Simulation summary

C15 ZrCr2 (space group Fd-3m, #227); OFR2; total magnetic moment 0.00 μB per formula unit
monoclinic Rb3NpGe2O8 (space group C2/m, #12); r2SCAN+U; magnetic moment 2.00 μB/formula unit
Cs2KMoBr3F3 (space group Fmm2); BEEF-vdW (remark: another spin order may be lower); net magnetic moment 3.0 μB per formula unit
vacancy-ordered double perovskite cesium hexachlorozirconate; r2SCAN+rVV10; net magnetic moment 0.00 μB/formula unit
monoclinic VMoCo3Ni (space group C2, #5); WC (remark: another spin order may be lower); magnetic moment 1.58 μB/formula unit
Cs2NiPt3Ge4 (space group P1); r²SCAN; magnetic moment per formula unit 0.00 μB
trigonal HfZrVS6 (space group P312, #149); rev-vdW-DF2 (remark: another spin order may be lower); magnetic moment 1.00 μB/formula unit
rhombohedral Ba4Rh3ZrO12 (space group R-3m, #166); r²SCAN; net moment per formula unit 0.00 μB
CoCu2 (space group P2/m); LDA (remark: another spin order may be lower); total magnetic moment 1.56 μB/formula unit
AgCuS2 (space group I-42d); r2SCAN+rVV10; total spin moment 0.00 μB per formula unit
tetragonal SrCoGe (space group P4/nmm, #129); r2SCAN+rVV10; net magnetic moment 0.00 μB/formula unit
monoclinic GeVO2 (space group C2/m, #12); r2SCAN+U; total spin moment per formula unit 0.00 μB